Simulation summary

r2SCAN + SOC gives electrons in Rb2SnI6 (space group Fm-3m) (remark: The undoped crystal's own electrons and holes change the coefficient by 10 μV/K or more up to 10¹⁸ per cm³ at 300 K, up to 10¹⁹ at 600 K and up to 10¹⁹ at 900 K, and the second set's often at heavier doping and lower temperature too. Those values hang on the gap, and on giving electrons and holes the same relaxation time. r2SCAN usually makes a gap too narrow. HSE06 gives these bands a gap of 0.56 eV) a Seebeck coefficient at 600 K (doping 1e+18 per cm³) of -91 μV/K, a Seebeck coefficient at 600 K (doping 1e+19 per cm³) of -138 μV/K and a Seebeck coefficient at 600 K (doping 1e+20 per cm³) of -82 μV/K.
HSE06 + SOC gives holes in SrZr4(AsO4)6 (space group R-3) (remark: The holes are so heavy that they may hop rather than move in bands, which the calculation assumes) a Seebeck coefficient at 600 K (doping 1e+18 per cm³) of 816 μV/K, a Seebeck coefficient at 600 K (doping 1e+19 per cm³) of 618 μV/K, a Seebeck coefficient at 600 K (doping 1e+20 per cm³) of 419 μV/K and a Seebeck coefficient at 600 K (doping 1e+21 per cm³) of 219 μV/K.
r2SCAN + SOC predicts that holes in BaTi5O11 (space group P21/c) has a Seebeck coefficient at 600 K (doping 1e+18 per cm³) of 735 μV/K, a Seebeck coefficient at 600 K (doping 1e+19 per cm³) of 537 μV/K, a Seebeck coefficient at 600 K (doping 1e+20 per cm³) of 340 μV/K and a Seebeck coefficient at 600 K (doping 1e+21 per cm³) of 150 μV/K.
r2SCAN + SOC predicts that holes in BiTeS (space group C2/m) (remark: The undoped crystal's own electrons and holes change the coefficient by 10 μV/K or more up to 10²⁰ per cm³ at 300 K, up to 10²⁰ at 600 K and up to 10²¹ at 900 K, and the second set's often at heavier doping and lower temperature too. Those values, of which some even have their sign reversed, hang on the overlap, and on giving electrons and holes the same relaxation time. r2SCAN can close a real gap. HSE06 gives these bands no gap) has a Seebeck coefficient at 600 K (doping 1e+18 per cm³) of -111 μV/K, a Seebeck coefficient at 600 K (doping 1e+19 per cm³) of -109 μV/K, a Seebeck coefficient at 600 K (doping 1e+20 per cm³) of -85 μV/K and a Seebeck coefficient at 600 K (doping 1e+21 per cm³) of 39 μV/K.
HSE06 + SOC gives conduction electrons in Bi2SrBa2 (space group Cmc2_1, No. 36) a Seebeck coefficient at 600 K (doping 1e+18 per cm³) of -477 μV/K, a Seebeck coefficient at 600 K (doping 1e+19 per cm³) of -284 μV/K, a Seebeck coefficient at 600 K (doping 1e+20 per cm³) of -118 μV/K and a Seebeck coefficient at 600 K (doping 1e+21 per cm³) of -46 μV/K.
r2SCAN + SOC gives conduction electrons in tin(II) oxide carbodiimide (space group Pccn, No. 56) a Seebeck coefficient at 600 K (doping 1e+18 per cm³) of -571 μV/K, a Seebeck coefficient at 600 K (doping 1e+19 per cm³) of -374 μV/K, a Seebeck coefficient at 600 K (doping 1e+20 per cm³) of -193 μV/K and a Seebeck coefficient at 600 K (doping 1e+21 per cm³) of -75 μV/K.
r2SCAN + SOC gives p-type conduction in iridium triarsenide (space group Im-3, No. 204) (remark: The undoped crystal's own electrons and holes change the coefficient by 10 μV/K or more up to 10¹⁸ per cm³ at 600 K and up to 10¹⁸ at 900 K, and the second set's often at heavier doping and lower temperature too. Those values hang on the gap, and on giving electrons and holes the same relaxation time. r2SCAN usually makes a gap too narrow. HSE06 gives these bands a gap of 0.78 eV) a Seebeck coefficient at 600 K (doping 1e+18 per cm³) of 248 μV/K and a Seebeck coefficient at 600 K (doping 1e+19 per cm³) of 116 μV/K.
r2SCAN + SOC gives conduction electrons in GST124 (space group Pbam, No. 55) (remark: The undoped crystal's own electrons and holes change the coefficient by 10 μV/K or more up to 10¹⁸ per cm³ at 300 K, up to 10¹⁹ at 600 K and up to 10²⁰ at 900 K, and the second set's often at heavier doping and lower temperature too. Those values hang on the gap, and on giving electrons and holes the same relaxation time. r2SCAN usually makes a gap too narrow. HSE06 gives these bands a gap of 0.38 eV) a Seebeck coefficient at 600 K (doping 1e+18 per cm³) of -29 μV/K, a Seebeck coefficient at 600 K (doping 1e+19 per cm³) of -116 μV/K, a Seebeck coefficient at 600 K (doping 1e+20 per cm³) of -167 μV/K and a Seebeck coefficient at 600 K (doping 1e+21 per cm³) of -70 μV/K.